First-principles data

LuInGa2O6 (space group P-3m1) by HSE => unit cell volume (10 atoms) 117.1 Å³
NaLiNb2O6 (space group R3) by DFT-LDA => volume of the conventional unit cell (hexagonal axes) 328.2 Å³, number of formula units Z 3, volume per atom 10.94 Å³
Ga5AlPAs5 (space group P3m1) by GGA-PBE => unit cell volume 278.4 Å³, number of atoms in the cell 12
La8As2PNS3 (space group C2/m) by GAM => volume of the conventional unit cell 870.6 Å³, number of formula units Z 2, volume per atom 29.02 Å³
InB5N6 (space group Cm) by r²SCAN => unit cell volume 188.8 Å³, number of atoms in the cell 24
LuTa3B5 (space group Cmcm) by GGA-PBE => unit cell volume (Z = 4) 401.8 Å³
Sn3Cl8 (space group P21/c) by r²SCAN+rVV10 => unit cell volume 593.9 Å³, number of formula units Z 2
potassium fluoroboratoberyllate (KBe2(BO3)F2) (space group P321) by r²SCAN => unit cell volume (Z = 1) 109.6 Å³
MnSb4 (space group Fmmm) by GGA-PBEsol => volume of the conventional unit cell (Z = 4) 519.2 Å³
Ba2ZrHfO6 (space group P4/mmm) by GGA-PBEsol => unit cell volume 145.3 Å³, number of formula units Z 1, volume per atom 14.53 Å³
β-CsBiS2 by r²SCAN+rVV10 => unit-cell volume (Z = 4) 531.8 Å³, volume per atom 33.24 Å³
Cs3AgNiO3 (space group I4mm) by r²SCAN => unit cell volume 422.6 Å³, number of formula units Z 2, volume per atom 26.41 Å³
cesium hexafluoroiodate(V) (CsIF6) (space group R-3) by r²SCAN => volume of the unit cell (hexagonal axes, Z = 3) 453.6 Å³
Ni3Sb (space group Cmcm) by r²SCAN => unit cell volume 212.5 Å³, number of formula units Z 4
C14H14Cl2N2OCd (space group P-1) by r²SCAN+D3(BJ) => volume of the conventional unit cell (Z = 2) 743.1 Å³
InAl5N6 (space group R3) by PET-OMat-S (machine-learned potential) => unit cell volume (hexagonal axes) 410.8 Å³, number of formula units Z 3
Sr3CaAg8Al8 (space group I4mm) by HISS => volume of the unit cell 880.1 Å³, number of formula units Z 2
Cs2NaScBi2 (space group Ibam) by r²SCAN+rVV10 => unit cell volume 970.3 Å³, number of formula units Z 4, volume per atom 40.43 Å³
Li3In2CoO6 (space group C2/m) by PBE+U => cell volume 248.7 Å³, number of atoms in the cell 24
Y4ZnAl3 (space group P4/mmm) by GGA-PBEsol => volume of the conventional unit cell (8 atoms) 179.6 Å³
Lu3AsS2 (space group P-3m1) by r²SCAN => unit-cell volume (Z = 1) 122.8 Å³, volume per atom 20.47 Å³
CdSnS2 (space group P4/mmm) by GGA-PBEsol => volume of the unit cell (4 atoms) 86.28 Å³
BaNiGe2 (space group Cmcm) by SOGGA => unit cell volume 330.7 Å³, number of atoms in the cell 16
indium orthoarsenate (InAsO4) (space group P3121) by MACE-MPA-0 (machine-learned potential) => cell volume 312.2 Å³, number of atoms in the cell 18